Computed values

silver nickel rhodium chloride AgNiRhCl₆ (P-31m, #162) by r2SCAN+rVV10 -> volume of the conventional unit cell (18 atoms) 384.0 Å³
calcium carbide Ca₄C₃ (I-4m2, #119) by DFT (r2SCAN) -> volume of the conventional unit cell 352.5 Å³, number of formula units Z 2
strontium iridium iodide Sr₃IrI₃ (I4₁32, #214) by r2SCAN+rVV10 -> volume of the conventional unit cell 2056 Å³, number of formula units Z 8
LiInSi (F-43m) by r2SCAN+rVV10 -> volume of the conventional unit cell 241.6 Å³, number of atoms in the cell 12, volume per atom 20.13 Å³
ZrPd₂In intermetallic (P4/mmm, #123) by r2SCAN+SOC -> volume of the conventional unit cell 73.53 Å³, number of formula units Z 1
tin oxide SnO (Pmn2₁, #31) by r2SCAN+rVV10 -> volume of the conventional unit cell 76.08 Å³, number of formula units Z 2
Th3P4-type Nd₃Te₄ by rev-vdW-DF2 -> volume of the conventional unit cell 851.8 Å³, number of formula units Z 4
W4SiC2P (P-6m2) by DFT (r2SCAN) -> volume of the conventional unit cell (8 atoms) 102.2 Å³
α-Pt₂Si by WC -> volume of the conventional unit cell (6 atoms) 92.64 Å³, volume per atom 15.44 Å³
cesium cobalt sulfide Cs₂CoS₂ (Ibam, #72) by DFT (PBE) -> volume of the conventional unit cell 649.8 Å³, number of atoms in the cell 20
WMoCo6 (P-6m2) by DFT (PBE) -> volume of the conventional unit cell 92.16 Å³, number of atoms in the cell 8
Cu₃SeF₂ (Immm, #71) by DFT (PBEsol) -> volume of the conventional unit cell 161.2 Å³, number of atoms in the cell 12, volume per atom 13.44 Å³
Sr₃MgAl intermetallic (Cmcm, #63) by DFT (r2SCAN) -> volume of the conventional unit cell 754.2 Å³, number of atoms in the cell 20, volume per atom 37.71 Å³
CrW3C2N2 (P-6m2) by revTPSS -> volume of the conventional unit cell 77.76 Å³, number of formula units Z 1, volume per atom 9.720 Å³
PdPtZnGa intermetallic (F-43m, #216) by DFT (r2SCAN) -> volume of the conventional unit cell 228.8 Å³, number of formula units Z 4
titanium arsenide Ti₂As (I4/mmm, #139) by hybrid DFT (HSE06) -> volume of the conventional unit cell 188.3 Å³, number of formula units Z 4
CdZnTe2 (P3m1) by PET-MAD-S 1.6 (machine-learned potential) -> volume of the conventional unit cell 127.0 Å³, number of formula units Z 1, volume per atom 31.75 Å³
RuPb2 (P4/mmm) by DFT (PBEsol) -> volume of the conventional unit cell 69.02 Å³, number of formula units Z 1, volume per atom 23.01 Å³
AuAg2Zn (C2/m) by DFT (r2SCAN) -> volume of the conventional unit cell 132.0 Å³, number of atoms in the cell 8
NiMo₈ intermetallic (I4/mmm, #139) by hybrid DFT (HSE06) -> volume of the conventional unit cell 269.0 Å³, number of atoms in the cell 18, volume per atom 14.95 Å³
copper iron oxide CuFe₂O₄ (Imma, #74) by r2SCAN+U -> volume of the conventional unit cell 1191 Å³, number of formula units Z 16
Nb₂WCN₂ (P-6m2, #187) by DFT (PBEsol) -> volume of the conventional unit cell (Z = 1) 63.71 Å³
Sc₄Ag₂AuIn intermetallic (R-3m, #166) by DFT (r2SCAN) -> volume of the conventional unit cell (hexagonal axes, 24 atoms) 488.9 Å³, volume per atom 20.37 Å³
Mo4As (P4/nmm) by DFT (r2SCAN) -> volume of the conventional unit cell 157.6 Å³, number of formula units Z 2